Computed values

CdI2-type vanadium(IV) telluride (VTe2), under uniaxial strain of +1% in the [0001] direction, other dimensions fixed by PBEsol+DMFT => electronic heat capacity coefficient γ 15.555 mJ/(mol K²)
CoPtCu (space group C2/m, #12) by PBEsol+DMFT => electronic heat capacity coefficient γ 56.94 mJ/(mol K²)
MgLa$_2$FeSe$_5$S (space group P1, #1) by PBEsol+DMFT => electronic heat capacity coefficient γ 50.96 mJ/(mol K²)
ScRhPtSn (space group I$\bar{4}$m2, #119), (100) slab, 4.2 Å slab by PBEsol+DMFT => electronic heat capacity coefficient γ 3.664 mJ/(mol K²)
CaRhN (space group P4/mmm, #123) by PBEsol+DMFT => electronic heat capacity coefficient γ 4.401 mJ/(mol K²)
YCo2Zn (space group R3m) by PBEsol+DMFT => electronic heat capacity coefficient γ 42.48 mJ/(mol K²)
CaRhZn2 (space group R3m) by PBEsol+DMFT => electronic heat capacity coefficient γ 4.600 mJ/(mol K²)
MoAl5 (space group P6322) by PBEsol+DMFT => electronic heat capacity coefficient γ 2.604 mJ/(mol K²)
IrCo5Ni4 (space group P3m1) by PBEsol+DMFT => electronic heat capacity coefficient γ 123.4 mJ/(mol K²)
Zr$_2$FeIr$_2$CoAl$_2$ (space group P$\bar{4}$m2, #115), under uniaxial strain of +1.5% in the [001] direction by PBEsol+DMFT => electronic heat capacity coefficient γ 21.680 mJ/(mol K²)
NbCo$_2$Ni (space group R$\bar{3}$m, #166), (0001) slab, 12.3 Å slab by PBEsol+DMFT => electronic heat capacity coefficient γ 25.196 mJ/(mol K²)
La2Ni3ZnSb4 (space group P-4m2) by PBEsol+DMFT => electronic heat capacity coefficient γ 10.43 mJ/(mol K²)